Ag₁₂Ga₃Sn in P4/mmm, #123 by DFT (r2SCAN) → real permittivity ε′ at 633 nm -20, dielectric loss factor ε″ at 633 nm wavelength 5.4